Simulation summary

- Ba$_2$SrAs (space group R3m, No. 160): r²SCAN+rVV10 magnetic moment per formula unit 0.97 μB
- VMnCo$_4$Ga$_2$ (space group R$\bar{3}$m, No. 166): DFT (r2SCAN) magnetic moment per formula unit 0.00 μB
- Ca$_5$Ta$_4$O$_{15}$ (space group P$\bar{3}$c1, No. 165): hybrid DFT (HSE06) magnetic moment per formula unit 0.00 μB
- TiNiAl2 (space group I4/mmm): BLYP (remark: another spin order may be lower) magnetic moment per formula unit 1.15 μB
- VCo$_3$Ni$_3$ (space group P6$_3$/m, No. 176): DFT (LDA) (remark: another spin order may be lower) magnetic moment per formula unit 5.09 μB
- RbLiSiO$_3$ (space group Cc, No. 9): DFT (r2SCAN) magnetic moment per formula unit 0.00 μB
- FeBi$_2$ (space group Pnnm, No. 58): PBEsol+SOC magnetic moment per formula unit 1.73 μB
- WCoFe6 (space group Fmmm): DFT-PBEsol (remark: doubtful; another spin order may be lower) magnetic moment per formula unit 1.46 μB
- AlTi$_2$O$_5$ (space group Cmcm, No. 63): r²SCAN+rVV10 (remark: the magnetic order is undecided) magnetic moment per formula unit 1.00 μB
- NaBa$_2$Y$_3$Ag$_3$Te$_9$ (space group Cmcm, No. 63): DFT-PBEsol magnetic moment per formula unit 0.00 μB
- GaVO4 (space group Imma): DFT (r2SCAN) magnetic moment per formula unit 0.00 μB
- ScPt$_2$Ni (space group Cmmm, No. 65): MS-B86bl (remark: another spin order may be lower) magnetic moment per formula unit 0.62 μB
- ScOsSi (space group P-62m): DFT (r2SCAN) magnetic moment per formula unit 0.00 μB
- MgTaCo$_2$ (space group P4/mmm, No. 123): hybrid DFT (HSE06) (remark: other calculations of this phase find no net moment) magnetic moment per formula unit 2.0 μB
- Mg$_2$Pd$_3$Sb (space group P$\bar{3}$m1, No. 164): DFT (r2SCAN) magnetic moment per formula unit 0.00 μB
- MnFe$_3$Co$_3$Ni (space group P4mm, No. 99): DFT (r2SCAN) (remark: another spin order may be lower) magnetic moment per formula unit 18.59 μB
- Ba3SrMn4O12 (space group P-3m1): rSCAN (remark: not the ground state) magnetic moment per formula unit 12.0 μB
- Na2HgSnS4 (space group Pc): DFT (r2SCAN) magnetic moment per formula unit 0.00 μB
- NaAg$_3$TiS$_4$ (space group P$\bar{4}$3m, No. 215): r²SCANh magnetic moment per formula unit 0.00 μB
- VMnAu (space group P4/nmm, No. 129): DFT-PBEsol magnetic moment per formula unit 0.00 μB
- LaRe$_4$Al$_8$ (space group I4/mmm, No. 139): DFT (r2SCAN) magnetic moment per formula unit 0.00 μB
- Pb$_2$BiF$_7$ (space group Cm, No. 8): DFT (r2SCAN) magnetic moment per formula unit 0.00 μB
- MgCdSe2 (space group R3m): r²SCAN+rVV10 magnetic moment per formula unit 0.00 μB
- Ti$_3$CN$_2$ (space group P6$_3$/mmc, No. 194): DFT (r2SCAN) magnetic moment per formula unit 0.00 μB